DFT results

| formula | symmetry | case | lab value | functional | remark | vacuum work function [eV] |
|---|---|---|---|---|---|---|
| C4 Nb5 Ti1 | C2/m | (001) facet | - | DFT-r2SCAN | - | 3.3 |
| Mn2 Os1 Tc1 | P4/mmm | (111) facet | - | DFT-r2SCAN | - | 4.6 |
| Po1 Zr1 | P6_3/mmc | (10-10) facet, slab thickness = 9.8 Å | - | BLYP | - | 3.2 |
| As2 Se1 Te1 Zr2 | Imm2 | (001) facet, outermost layer Se, subsurface Zr | - | DFT-r2SCAN | - | 6.1 |
| B1 Pt2 Rh1 | Pmmn | (100) facet, slab thickness = 5.6 Å | - | SG4 | doubtful: the cells may differ in a second way, such as a distortion that only some of them made, so their differences needn't come from the stated change | 5.2 |
| B4 Y1 | P4/mbm | (201) facet | B4 Y1 (phase not stated): work function 3.45 eV (1890 K, effective work function, approximate, thermionic emission) | DFT-r2SCAN | - | 3.6 |
| Co1 In1 Sn1 | Pnma | (101) facet | - | DFT-r2SCAN | - | 4.2 |
| Ca1 Cu1 Sn1 | P-62m | (10-10) facet, slab thickness = 19.1 Å | - | DFT-r2SCAN | - | 3.0 |
| Mg3 Nb6 O11 | P-3m1 | (0001) facet, outermost layer Mg, subsurface Mg and 3 O | - | DFT-r2SCAN | - | 3.5 |
| kesterite-type Cu2ZnGeSe4 | - | (110) facet, outermost layer CuZnSe2, subsurface CuGeSe2 | - | DFT-r2SCAN | - | 5.6 |
| In3 La2 Rh2 | C2/m | (100) facet, slab thickness = 9.4 Å | - | DFT-PBEsol | - | 3.3 |
| Au1 Sc1 Si1 | P-6m2 | (10-10) facet, outermost layer half a plane of Sc, subsurface Au | - | DFT-r2SCAN | - | 2.8 |